{"formula": "HgSnCO", "sg": "No. 160", "xc": "SevenNet-l3i5 (machine-learned potential)", "unit cell volume (hexagonal axes) [Å³]": 207.3, "number of formula units Z": 3}
{"formula": "Zr3CuPd2Al3", "sg": "No. 189", "xc": "DFT-PBEsol", "unit cell volume [Å³]": 152.8, "number of formula units Z": 1}
{"formula": "Co8Fe4GaSi3", "sg": "No. 221", "xc": "DFT-r2SCAN", "cell volume (16 atoms) [Å³]": 177.1, "volume per atom [Å³]": 11.07}
{"formula": "ScPt2Ga4", "sg": "No. 166", "xc": "DFT-PBEsol", "unit-cell volume (hexagonal axes, Z = 3) [Å³]": 343.4}
{"formula": "Zn2STe", "sg": "P3m1", "xc": "PET-OMAD-S (machine-learned potential)", "conventional cell volume [Å³]": 187.8, "number of formula units Z": 2, "volume per atom [Å³]": 23.48}
{"formula": "KTaN2", "sg": "No. 122", "xc": "DFT-HSE06", "unit cell volume (Z = 4) [Å³]": 295.6}
{"formula": "ordered MgSe0.75Te0.25", "sg": "No. 160", "xc": "BEEF-vdW", "cell volume (hexagonal axes, 24 atoms) [Å³]": 695.0, "volume per atom [Å³]": 28.96}
{"formula": "InGaSeTe", "sg": "No. 160", "xc": "PBE+D3(BJ)", "volume of the conventional unit cell (hexagonal axes, 12 atoms) [Å³]": 352.4}
{"formula": "HfMnAu4", "sg": "No. 123", "xc": "DFT-r2SCAN", "unit cell volume (6 atoms) [Å³]": 106.1, "volume per atom [Å³]": 17.69}
{"formula": "Co2TiAl", "sg": "No. 123", "xc": "DFT-PBEsol", "conventional cell volume (4 atoms) [Å³]": 47.83}
{"formula": "CsLiZrF6", "sg": "P312", "xc": "DFT-PBEsol", "cell volume [Å³]": 166.9, "number of formula units Z": 1}
{"formula": "CaMoO3", "sg": "No. 63", "xc": "r2SCAN+U", "unit-cell volume (Z = 4) [Å³]": 261.6}
{"formula": "Na2LiH3I2ClBr3", "sg": "No. 1", "xc": "DFT-PBEsol", "cell volume V [Å³]": 336.7, "number of formula units Z": 1, "volume per atom [Å³]": 28.06}
{"formula": "Sr2TeSeV4O16", "sg": "No. 12", "xc": "r2SCAN+rVV10", "unit cell volume (48 atoms) [Å³]": 705.1}
{"formula": "CaZn2As2", "sg": "No. 164", "xc": "DFT-r2SCAN", "unit-cell volume (5 atoms) [Å³]": 104.0}
{"formula": "Ba2MnS3", "sg": "No. 62", "xc": "DFT-PBEsol", "remark": "not the ground state", "unit cell volume (Z = 4) [Å³]": 624.6}
{"formula": "V3BC", "sg": "No. 63", "xc": "DFT-r2SCAN", "unit cell volume [Å³]": 201.0, "number of atoms in the cell": 20, "volume per atom [Å³]": 10.05}
{"formula": "TlSr2VO6", "sg": "No. 14", "xc": "DFT-r2SCAN", "unit cell volume [Å³]": 262.2, "number of atoms in the cell": 20}
{"formula": "BiCu2Se3", "sg": "No. 12", "xc": "r2SCAN+rVV10", "cell volume [Å³]": 555.4, "number of formula units Z": 4}
{"formula": "Sr3TiTa2O9", "sg": "No. 12", "xc": "r2SCAN+U", "unit cell volume (30 atoms) [Å³]": 387.6, "volume per atom [Å³]": 12.92}
{"formula": "InAlGa2P3As", "sg": "No. 6", "xc": "DFT-r2SCAN", "unit cell volume [Å³]": 178.0, "number of atoms in the cell": 8, "volume per atom [Å³]": 22.25}
{"formula": "Si4CGe3", "sg": "Amm2", "xc": "DFT-PBE", "unit-cell volume [Å³]": 300.4, "number of atoms in the cell": 16, "volume per atom [Å³]": 18.77}
{"formula": "GdPr3Co8P8", "sg": "No. 123", "xc": "PBE+U", "conventional cell volume (Z = 1) [Å³]": 303.0}
{"formula": "CuAg2BN2", "sg": "No. 139", "xc": "DFT-PBEsol", "unit cell volume [Å³]": 158.3, "number of formula units Z": 2, "volume per atom [Å³]": 13.20}
{"formula": "Cd2Sn2STe3", "sg": "No. 123", "xc": "WC", "unit cell volume [Å³]": 220.4, "number of atoms in the cell": 8, "volume per atom [Å³]": 27.56}
{"formula": "antifluorite Li2Se", "sg": "Fm-3m", "xc": "PBE+D3(BJ)", "cell volume (Z = 4) [Å³]": 203.4}
{"formula": "Mn2CoZn", "sg": "No. 123", "xc": "DFT-r2SCAN", "cell volume (Z = 1) [Å³]": 52.80}
{"formula": "monoclinic hafnium dioxide", "sg": "No. 14", "xc": "SevenNet-0 (machine-learned potential)", "cell volume [Å³]": 139.6, "number of formula units Z": 4, "volume per atom [Å³]": 11.63}
{"formula": "NaAgPo", "sg": "No. 129", "xc": "DFT-r2SCAN", "volume of the unit cell (Z = 2) [Å³]": 164.6}
{"formula": "Li5AlH2F6", "sg": "No. 212", "xc": "PBE0", "cell volume V (56 atoms) [Å³]": 537.0}
{"formula": "VNbSe4", "sg": "No. 65", "xc": "DFT-PBEsol", "unit cell volume (12 atoms) [Å³]": 253.5}
{"formula": "Mg3MnO4", "sg": "I4/mmm", "xc": "r2SCAN+U", "volume of the conventional unit cell (Z = 2) [Å³]": 156.8}